DFT results

| Formula | Symmetry | System | Functional | Result |
|---|---|---|---|---|
| Ca$_{3}$Cu$_{12}$MgO$_{16}$ | Fm$\bar{3}$ | element: Mg | r2SCAN, harmonic, at constant volume | harmonic heat capacity at 298 K by r2SCAN 643 J/(mol K) |
| Cu2ZnSnSe2S2 | Fmm2 | - | r2SCAN, harmonic | zero-point energy by r2SCAN 31.4 meV per atom; vibrational entropy at 298 K by r2SCAN 280.8 J/(mol K) |
| SrPd | Cmcm | - | r2SCAN, harmonic | ratio of the lowest phonon gap's upper edge to its lower (1 if there is no gap) by r2SCAN 1; zero-point energy by r2SCAN 17.6 meV per atom; vibrational entropy at 298 K by r2SCAN 92.6 J/(mol K) |
| La2NiRhB2N2 | P-4m2 | - | r²SCAN | energy above hull 0.0 meV/atom; cohesive energy 6.15 eV/atom; states at Fermi level 0.27 per eV per atom; unenhanced Sommerfeld coefficient 5.12 mJ/(mol K²); density 7.54 g/cm³ |